{"compound": "Zr2AlSi", "space_group": "P21/m, no. 11", "method": "r²SCAN", "distance to the convex hull [meV per atom]": 23, "cohesive energy (E_coh) [eV atom⁻¹]": 5.69, "density of states at the Fermi level [per eV per atom]": 0.46, "band value of the electronic specific heat coefficient [mJ/(mol K²)]": 4.32, "volumetric mass density [g/cc]": 5.24}
{"compound": "Tl6SeS2", "space_group": "C2/m, no. 12", "method": "r2SCAN+rVV10", "distance to the convex hull [meV per atom]": 16, "cohesive energy (E_coh) [eV atom⁻¹]": 2.96, "density of states at the Fermi level [per eV per atom]": 0.016, "band value of the electronic specific heat coefficient [mJ/(mol K²)]": 0.36, "volumetric mass density [g/cc]": 8.26, "spin-orbit-corrected formation energy per atom [eV atom⁻¹]": -0.337}
{"compound": "AcCrOsO6", "space_group": "P312, no. 149", "method": "r2SCAN+U", "distance to the convex hull [meV per atom]": 19, "density of states at the Fermi level [per eV per atom]": 0.08, "band value of the electronic specific heat coefficient [mJ/(mol K²)]": 1.71, "volumetric mass density [g/cc]": 7.58, "spin-orbit-corrected formation energy per atom [eV atom⁻¹]": -2.322}
{"compound": "Sc2PBr2", "space_group": "P-3m1, no. 164", "method": "r2SCAN+rVV10", "distance to the convex hull [meV per atom]": 0.0, "cohesive energy (E_coh) [eV atom⁻¹]": 4.87, "density of states at the Fermi level [per eV per atom]": 0.29, "band value of the electronic specific heat coefficient [mJ/(mol K²)]": 3.40, "volumetric mass density [g/cc]": 4.01}